## ScZr₂N₃ (No. 71), (103)-oriented surface
PBEsol results
E_vac − EF: 2.27 eV

## CsCdIrCl6 (P312)
PBEsol results
ρ_calc: 3.852 g cm⁻³
mean nearest-neighbour (NN) spacing: 2.489 Å
a-axis length: 6.522 Å
lattice parameter c: 7.610 Å
average nearest-neighbor distance at the 6-coordinate Cd site: 2.633 Å

## ScRuRhGa (No. 47)
r2SCAN results
density of states at the Fermi level: 0.40 per eV per atom

## Ba₇BiSe₅ (No. 63)
HSE06 results
calculated smallest direct band-gap energy Eg,dir: 0.14 eV